BiSnIrO6 in P-31c | HSE06 | calculated energy gap: 0.41 eV
Sr6YAl(BO3)6 in R-3 | r2SCAN | average Sr vibrational frequency ω_av: 138 1/cm | average Y vibrational frequency ω_av: 188 1/cm | average Al vibrational frequency ω_av: 406 1/cm | average B vibrational frequency ω_av: 904 1/cm | average O vibrational frequency ω_av: 478 1/cm
Pd4Cu5Al in P-1 | r2SCAN | average QTAIM atomic volume of Pd: 16.7 Å3 | average QTAIM atomic volume of Cu: 11.5 Å3 | average QTAIM atomic volume of Al: 6.2 Å3
(NH4)2NaVF6 in C2/m | HSE06 | calculated minimum direct energy gap: 3.61 eV
Ca2GeO4 in Pnma, Li on Ca's site, site 4a at 0 0 0 | r2SCAN with HSE06 band edges (remark: further charges may be stable) | FWHM at room temperature of the luminescence from electron capture by a centre of charge 0: 0.69 eV
Y6MgIn in P4/mmm | r2SCAN | spectral width of the hyperbolic regime: 0.00 eV | avg. Im ε_inter for λ from 800 to 2500 nm: 35
Na3TlO2 in Pnma | r2SCAN | shear modulus of elasticity: 28.0 GPa | elastic modulus: 68.8 GPa | Poisson ratio (ν): 0.23 | volumetric mass density: 4.97 g/cc | bulk modulus: 42.3 GPa | universal anisotropy factor A_U: 0.04
Cs4Ge(P2Se6)2 in Pca2_1, cell and ions relaxed in r2SCAN+rVV10 | B3LYP (remark: it relaxed far from the starting structure) | calculated minimum direct energy gap: 2.42 eV
D0a TiCu3, T/K = 300 | r2SCAN (remark: metallic, and in good metals electrons carry most of the heat; the lattice part leaves out scattering by electrons, so may be too high) | electronic heat conductivity λ_e at room temperature by the Wiedemann–Franz–Lorenz law: 26 W m⁻¹ K⁻¹ | lattice thermal conductivity: 6.1 W m⁻¹ K⁻¹ | lattice thermal conductivity without isotope scattering: 6.2 W m⁻¹ K⁻¹ | phonon thermal conductivity for a grain size of 100 nm: 4.8 W m⁻¹ K⁻¹ | lattice thermal diffusivity: 2.0 mm²/s | heat capacity at constant volume (C_v): 3.08 MJ/(m³ K) | heat-capacity-weighted anharmonic phonon linewidth as a percentage of frequency: 1.5
Ca4AsNSe in I4mm, hole-type charge carriers | r2SCAN + SOC | 600 K Seebeck coefficient when doped to 1e+18 carriers per cubic centimeter: 580 uV/K | 600 K Seebeck coefficient when doped to 1e+19 carriers per cubic centimeter: 384 uV/K | 600 K Seebeck coefficient when doped to 1e+20 carriers per cubic centimeter: 203 uV/K | 600 K Seebeck coefficient when doped to 1e+21 carriers per cubic centimeter: 77 uV/K
ordered Rb0.5K0.5FeS2 in C2 | r2SCAN+rVV10 | net magnetization: 0.00 μ_B/atom
Y2MgGe2 in P4/mbm, holes | r2SCAN + SOC (remark: The undoped crystal's own electrons and holes change the coefficient by 10 μV/K or more up to 10²¹ per cm³ at 300 K, up to 10²¹ at 600 K and up to 10²¹ at 900 K, and the second set's often at heavier doping and lower temperature too. Those values hang on the overlap, and on giving electrons and holes the same relaxation time. r2SCAN can close a real gap. HSE06 gives these bands no gap) | 300 K Seebeck coefficient when doped to 1e+18 carriers per cubic centimeter: 2 uV/K | 300 K Seebeck coefficient when doped to 1e+19 carriers per cubic centimeter: 2 uV/K | 300 K Seebeck coefficient when doped to 1e+20 carriers per cubic centimeter: 2 uV/K | 300 K Seebeck coefficient when doped to 1e+21 carriers per cubic centimeter: 1 uV/K
Sc2MnOs2Sn in P-3m1 | r2SCAN | lowest optical phonon frequency at Γ (imaginary shown as negative): 95.90 1/cm
Cs2CaH4 in I4/mmm | r2SCAN | calculated energy gap: 3.45 eV
BaIr2Zn in R-3m | r2SCAN | unscreened Drude plasma energy: 2.46 eV | minimum unscreened plasma energy over polarizations: 1.16 eV | energy of the lowest plasmon mode: 6.36 eV | absorptance averaged over the solar spectrum in the opaque limit: 47 % | daylight transmittance of a 10 nm film: 39 % | spectral width of the hyperbolic regime: 0.18 eV
LiTlThS3 in Cmcm | r2SCAN+rVV10 | principal EFG component V_zz at the Th site: -19.7 ×10²¹ V/m² | quadrupole asymmetry parameter for thorium: 0.90 | absolute value of eQV_zz/h at the thorium nucleus: 1478 MHz | highest-frequency Th NQR line: 397 MHz
Sr3Al2As4 in C2/c, pressurized to 1.5 GPa | PBEsol (remark: doubtful) | static dielectric constant: 16.8
inverse spinel nickel ferrite in Imma | LAK (remark: in the model cell's axes, which needn't be the real crystal's) | C11: 302 GPa | C12: 114 GPa | C13: 142 GPa | C33: 274 GPa | C44: 84.8 GPa | C66: 56.9 GPa
NaSr2TcH6 in Fm-3m | r2SCAN shifted to the HSE06 gap | long-wavelength index of refraction: 2.16 | high-frequency dielectric constant: 4.68 | RI at 589 nm: 2.27 | Abbe number: 14 | E_onset (direct absorption, α = 1/μm): 3.16 eV | calculated onset energy in excess of the band gap E_g: 0.41 eV
Cs2IrTe3O12 in C2/m, T/K = 600 | r2SCAN | lattice thermal conductivity: 1.8 W m⁻¹ K⁻¹ | lattice thermal conductivity without isotope scattering: 1.8 W m⁻¹ K⁻¹ | phonon thermal conductivity for a grain size of 100 nm: 1.5 W m⁻¹ K⁻¹ | lattice thermal diffusivity: 0.70 mm²/s | heat capacity at constant volume (C_v): 2.61 MJ/(m³ K) | heat-capacity-weighted anharmonic phonon linewidth as a percentage of frequency: 5.3
Tl2AgAlF6 in Fm-3m | r2SCAN + SOC | SOC-induced valence-band spin splitting: 0.00 meV | coefficient α of the SOC-induced valence-band spin splitting: 0.00 eV Å | CB spin splitting: 0.00 meV | conduction-band spin-splitting coefficient α: 0.00 eV Å
Li4Ga2Al in R-3m | r2SCAN | net magnetization: 0.00 μ_B/atom
Cs3Tl2GaO6 in C2/m, ε_biax = +1.5% in the (010) plane | MACE-MPA-0 (machine-learned potential) | volume per atom: 18.0 Å3/atom
Ta2NbB4 in Immm | r2SCAN | principal EFG component V_zz at the Ta site: 4.14 ×10²¹ V/m² | quadrupole asymmetry parameter for tantalum: 0.68 | absolute value of eQV_zz/h at the tantalum nucleus: 317 MHz | highest-frequency Ta NQR line: 64.7 MHz | principal EFG component V_zz at the Nb site: 4.82 ×10²¹ V/m² | quadrupole asymmetry parameter for niobium: 0.82
TiRuPt in Cm | r2SCAN | average Ti Bader charge: 1.53 e | average Ru Bader charge: -0.40 e | average Pt Bader charge: -1.12 e
silver thioarsenate in Pmn2_1 | r2SCAN (remark: signs depend on the cell's orientation) | optical-phonon contribution to the Pockels tensor element r33: 2.28 pm/V | optical-phonon contribution to the Pockels tensor element r23: -0.81 pm/V | optical-phonon contribution to the Pockels tensor element r42: -0.71 pm/V | optical-phonon contribution to the Pockels tensor element r13: -2.32 pm/V | optical-phonon contribution to the Pockels tensor element r51: -1.16 pm/V
ScHfB4 in P6/mmm | PBEsol + SOC | electron-phonon coupling parameter λ_ep: 0.24 | percentage of the electron-phonon coupling constant λ from the three lowest branches: 18 % | critical temperature for superconductivity: 0.00 K | anisotropic T_c: 0.00 K | phonon-enhanced Sommerfeld coefficient: 4.0 mJ/(K² mol of formula units) | spin-summed density of states at the Fermi energy: 0.22 per eV per atom
C40 chromium disilicide in P6_222 | r2SCANh | calculated minimum direct energy gap: 1.48 eV [lab value: smallest direct gap = 0.67 eV (optical absorption)]
Cu2STe in P-4m2 | PBEsol | B_0: 82 GPa
CaLaIr4Ga4 in P4/mmm | r2SCAN | L* (CIELAB colour): 75 | CIELAB a*: 1 | b* value: 1 | chroma (C*_ab): 1
Pt (110) (Fm-3m) on ZrMo2O8 (001) (C2/c) | r2SCAN+rVV10 (remark: this method failed a lab check: work of separation) | work of separation per unit area: 1.18 J/m^2
ordered In0.6Ga0.4P in Cm | SOGGA | volume per atom: 23.0 Å3/atom